Compound  Symmetry  Method  Remark  Result
LiMgAlO3  Imm2  DFT-PBEsol  -  volume of the conventional unit cell (12 atoms) 100.1 Å³; volume per atom 8.340 Å³
CoAl2  Fm-3m  MS-PBEl  -  unit cell volume (Z = 4) 178.2 Å³; volume per atom 14.85 Å³
HfZrGe2O8  C222  DFT-PBE  -  unit cell volume (24 atoms) 305.9 Å³
LaLuSe3  Cmcm  DFT-r2SCAN  -  cell volume V 535.4 Å³; number of atoms in the cell 20; volume per atom 26.77 Å³
V2Au3Zn  P4/mmm  SOGGA11  not the ground state; doubtful  unit cell volume 94.86 Å³; number of formula units Z 1
Sc2AlB5N8  Cm  PET-OMat-S (machine-learned potential)  -  unit cell volume 287.3 Å³; number of formula units Z 2; volume per atom 8.977 Å³
LaRuVSi2  I-4m2  DFT-PBEsol  -  conventional cell volume 174.4 Å³; number of formula units Z 2; volume per atom 17.44 Å³
CuAgZn2  Fm-3m  N12  -  volume of the conventional unit cell 227.0 Å³; number of atoms in the cell 16
Fe2OTe  R-3m  DFT-PBEsol  not the ground state  unit cell volume (hexagonal axes, 12 atoms) 165.4 Å³
InGa3N4  P-43m  GFN1-xTB (tight binding)  -  volume of the unit cell 110.5 Å³; number of formula units Z 1
In3GaN4  Pm  r2SCAN+SOC  -  cell volume V (8 atoms) 115.6 Å³
Mg2CdZnSe4  I-42m  DFT-r2SCAN  -  volume of the conventional unit cell (16 atoms) 413.9 Å³
MoReS4  P-6m2  rev-vdW-DF2  -  cell volume (6 atoms) 106.0 Å³; volume per atom 17.67 Å³
W4AlGa  Cmmm  DFT-r2SCAN  -  cell volume 185.8 Å³; number of formula units Z 2
Li2Hf6CON6  Fm-3m  DFT-r2SCAN  -  unit cell volume 714.2 Å³; number of formula units Z 4
SrLa  P-6m2  DFT-r2SCAN  -  unit-cell volume 90.21 Å³; number of atoms in the cell 2